{"compound": "monoclinic ordered Cs₂SbI₁.₅Cl₄.₅", "space_group": "Cm, no. 8", "method": "HSEsol", "cell volume per atom [Å^3/atom]": 36.0}
{"compound": "cubic CaSm₃N", "space_group": "Pm-3m, no. 221", "method": "r2SCAN meta-GGA", "remark": "4f levels left out", "calculated band gap [eV]": 0.00}
{"compound": "orthorhombic ordered Sn₀.₅Ge₀.₅O₂", "space_group": "Cmmm, no. 65", "method": "DFT-LDA", "remark": "doubtful: it includes the strain energy of another functional's geometry", "ΔHf [eV/atom]": -1.99}
{"compound": "orthorhombic RbAsH₂", "space_group": "Amm2, no. 38", "method": "r2SCAN+rVV10", "density ρ [g/cm^3]": 3.24, "atomization energy per atom [eV/atom]": 2.44}